Simulation summary

1. Pu2InCsCl8 (space group P2/m, no. 10): r2SCAN+rVV10 unit cell volume (12 atoms) 405.7 Å³, volume per atom 33.81 Å³
2. Cd3ZnTe4 (space group R3m, no. 160): LDA unit cell volume (hexagonal axes) 767.3 Å³, number of atoms in the cell 24
3. ZrAg2Cs2Se4 (space group P1, no. 1): PET-MAD-S 1.6+D3(BJ) (machine-learned potential) unit cell volume (Z = 2) 563.8 Å³, volume per atom 31.32 Å³
4. MoSSe (space group P63mc): PET-MAD-S 1.6+D3(BJ) (machine-learned potential) unit cell volume 114.8 Å³, number of formula units Z 2, volume per atom 19.13 Å³
5. ZrSiO4 (zirconium silicate) (space group P2_1/c, no. 14): MACE-MPA-0+D3(BJ) (machine-learned potential) unit cell volume (Z = 2) 122.2 Å³
6. Zn4LaCa (space group Imm2, no. 44): PET-OMat-S (machine-learned potential) unit cell volume (Z = 2) 264.7 Å³
7. TaO2(ClO2) (space group P21): PBEsol unit cell volume (Z = 2) 175.2 Å³
8. C15 HfW2 (space group Fd-3m): r2SCAN unit cell volume (Z = 8) 436.8 Å³
9. In2Sc6O (space group Fm-3m, no. 225): r2SCAN unit cell volume 724.3 Å³, number of formula units Z 4
10. Al6PdCuSr2 (space group Amm2, no. 38): r2SCAN+SOC unit cell volume (Z = 2) 411.1 Å³
11. cadmium germanium phosphide chalcopyrite: HISS unit cell volume 353.5 Å³, number of formula units Z 4, volume per atom 22.09 Å³
12. TiZrBa2O6 (space group Pmm2, no. 25): rigid-ion Morse (force field) (remark: doubtful) unit cell volume (10 atoms) 138.5 Å³
13. SrKSb (space group P6_3/mmc, no. 194): HSE12 unit cell volume (6 atoms) 211.7 Å³
14. Zn2Cd2STe3 (space group P3m1, no. 156): HSE06 unit cell volume 237.9 Å³, number of formula units Z 1
15. BiI3 (space group Cmcm): r2SCAN+rVV10 unit cell volume 639.0 Å³, number of atoms in the cell 16, volume per atom 39.94 Å³
16. wurtzite aluminum antimonide: AM05 unit cell volume 118.7 Å³, number of atoms in the cell 4